{"formula": "tetragonal AgAu2Mg", "sg": "I-4m2", "xc": "r2SCAN", "bulk resistivity times mean free path along the axis where the product is largest [×10⁻¹⁶ Ω m²]": 10.7}
{"formula": "monoclinic CePd2Sn2", "sg": "P2_1/m", "case": "neutral Pd vacancy defect, 2e site (0.79, 0.25, 0.0), under Pd-rich conditions", "xc": "r2SCAN", "energy of formation [eV]": 1.3}
{"formula": "monoclinic As2BaNi2", "sg": "C2/m", "xc": "PBEsol+DMFT", "largest local d moment surviving at long times in the paramagnet [μ_B]": 0.071, "largest instantaneous d-electron local moment [μ_B]": 0.998, "mass enhancement m*/m": 1.235}
{"formula": "monoclinic MnO7P2", "sg": "P2_1/c", "xc": "r²SCAN+U", "energy above the hull (EAH) [meV per atom]": 0.0, "crystal density [g/cm^3]": 3.29}
{"formula": "C8H18N4O3", "sg": "C2/c", "xc": "r²SCAN+rVV10", "energy above the hull (EAH) [meV per atom]": 242, "cohesive energy per atom [eV atom⁻¹]": 4.21, "crystal density [g/cm^3]": 1.49}
{"formula": "amorphous Sb0.34Te0.36S0.3", "xc": "r2SCAN", "remark": "a learned potential made the glass", "static dielectric constant ε0": 38.377}
{"formula": "tetragonal COTi4", "sg": "I4_1md", "xc": "r2SCAN", "interband part of Im ε(ω) at a photon energy of 0.5 eV": 56, "interband part of Im ε(ω) at a photon energy of 0.75 eV": 31, "interband part of Im ε(ω) at a photon energy of 1 eV": 26, "interband part of Im ε(ω) at a photon energy of 1.25 eV": 22, "interband part of Im ε(ω) at a photon energy of 1.5 eV": 20, "interband part of Im ε(ω) at a photon energy of 2 eV": 20}
{"formula": "NaBa3BiO6", "sg": "R-3c", "xc": "r2SCAN", "m*_DOS (electrons) [m_0]": 0.60, "effective density of states for electrons at T = 300 K [per cm³]": 1.2e+19, "energy offset of the second conduction band from the first [eV]": 0.47, "effective mass (holes) [m_0]": 3.1, "m*_DOS,h [m_0]": 5.6, "valence-band effective DOS at 300 K [per cm³]": 3.3e+20}
{"formula": "orthorhombic O3SnSr", "sg": "Cmcm", "xc": "HSE06", "lowest optical phonon frequency at Γ (imaginary shown as negative) [cm⁻¹]": 92.94}
{"formula": "Ta6W5Al", "sg": "Immm", "xc": "r²SCAN+rVV10", "calculated Eg [eV]": 0.0}
{"formula": "triclinic ClCsI5Nb", "sg": "P1", "xc": "evGW0@r²SCAN", "calculated Eg (direct) [eV]": 1.962}
{"formula": "Ru2VGe", "sg": "Fm-3m", "xc": "r²SCAN+SOC", "orbital moment of Ru for a-axis magnetisation [μ_B]": 0.008, "orbital moment of V for a-axis magnetisation [μ_B]": -0.009}
{"formula": "Y3SnC", "sg": "Pm-3m", "xc": "r2SCAN", "unscreened plasma frequency [eV]": 3.1, "RMS Fermi speed [×10⁶ m/s]": 0.45, "electron–phonon coupling-weighted log-average phonon energy ħω_log [meV]": 18, "ħω̄_2 [meV]": 26, "λ⟨(ħω)²⟩ [meV²]": 180, "phonon energy ħω where cumulative λ(ω) reaches λ/2 [meV]": 17}
{"formula": "apatite-type FNaO12P3Sr3Y", "sg": "P-3", "xc": "r2SCAN", "minimum P–O interatomic distance [angstrom]": 1.53, "minimum Y–O interatomic distance [angstrom]": 2.37, "minimum Sr–F interatomic distance [angstrom]": 2.40, "minimum Na–O interatomic distance [angstrom]": 2.42}
{"formula": "rhombohedral Nb2V3W", "sg": "R-3m", "xc": "r2SCAN", "L* value": 83, "a* coordinate in CIELAB color space": -1, "b* value": 1, "chroma C*": 1}
{"formula": "hexagonal RbSe2Ta", "sg": "P-6m2", "xc": "r2SCAN", "E_f [eV atom⁻¹]": -1.0}
{"formula": "tetragonal Mn3Pd4Zn", "sg": "I4/mmm", "xc": "r²SCAN+SOC", "magnetocrystalline anisotropy energy per unit volume [MJ/m³]": -0.38, "magnetic anisotropy ΔE [meV per magnetic atom]": -0.093}
{"formula": "CsIn2PuCl6", "sg": "C2", "xc": "r²SCAN+U", "volume magnetization μ0M [T]": 0.15}
{"formula": "tetragonal CoLaO4Sr", "sg": "I4mm", "xc": "r²SCAN+U", "crystal density [g/cm^3]": 6.53}
{"formula": "GdPS4", "sg": "I41/acd", "xc": "r2SCAN", "remark": "without LO-TO splitting", "highest Γ-point phonon frequency [cm⁻¹]": 597}
{"formula": "cubic AlAu2Hf3", "sg": "Fd-3m", "case": "Cd dopant on an Au site, 1-in-8 replacement", "xc": "PBEsol", "calculated HOMO-LUMO gap [eV]": 0.000}
{"formula": "NdPdTl", "sg": "P-62m", "xc": "r2SCAN", "remark": "metallic, and in good metals electrons carry most of the heat", "ratio of bulk modulus to shear modulus": 3.13, "longitudinal sound velocity [km/s]": 3.38, "transverse sound velocity [km/s]": 1.60, "mean sound speed [km/s]": 1.80, "Debye temperature [K]": 187, "minimum lattice thermal conductivity κ_min [W/m-K]": 0.45}
{"formula": "Cu3InTiSe4", "sg": "P21/m", "xc": "r2SCAN", "energy above the hull (EAH) [meV per atom]": 105, "cohesive energy per atom [eV atom⁻¹]": 3.78, "crystal density [g/cm^3]": 5.37}
{"formula": "Sr2Al3Si", "sg": "Pmm2", "xc": "r2SCAN", "E_f [eV atom⁻¹]": -0.4}
{"formula": "SrIr4Ga2Ge4", "case": "(001) film, about 9 Å thick (on the ordered crystal's own axes), with Sn for the outermost Ge", "xc": "mBEEF", "remark": "doubtful", "density of electronic states g(E) within roughly 0.2 eV on either side of the Fermi level [states/eV per atom]": 0.354}
{"formula": "tetragonal AsCa5In2", "sg": "I4/mcm", "xc": "r2SCAN", "density of states at the Fermi level [per eV per atom]": 0.46}
{"formula": "tetragonal NbRe2Ta3", "sg": "P4/mmm", "xc": "HISS", "lowest optical phonon frequency at Γ (imaginary shown as negative) [cm⁻¹]": 96.29}
{"formula": "tetragonal IN3Rb2", "sg": "P4/mbm", "xc": "r²SCAN+rVV10", "upper limit of the phonon spectrum [cm⁻¹]": 2129, "highest zone-centre LO frequency [cm⁻¹]": 2129, "⟨ωph⟩ [cm⁻¹]": 342, "θD (from mean phonon frequency) [K]": 657, "largest frequency gap in the phonon band structure [cm⁻¹]": 741, "ZPVE [meV per atom]": 63.7}
{"formula": "tetragonal GeMn2Sr", "sg": "I4/mmm", "xc": "r2SCAN", "net magnetic moment μ [μB/atom]": 0.5}
{"formula": "rhombohedral F3Pt", "sg": "R-3", "xc": "r2SCAN", "main component Vzz of the EFG tensor at F [×10²¹ V/m²]": 22.1, "η of the EFG at F": 0.39}
{"formula": "tetragonal CrHf2Pd", "sg": "P4/mmm", "xc": "r2SCAN", "average volume per atom [Å3/atom]": 17}
{"formula": "MnVO3", "sg": "P-1", "xc": "r²SCAN+U", "net magnetic moment μ [μB/atom]": 0.0}